First-principles data

When AsBiIn2 (P-4m2, tetragonal) is calculated with r²SCAN+D3(BJ), the unit cell volume is 130.2 Å³ and the number of atoms in the cell is 4.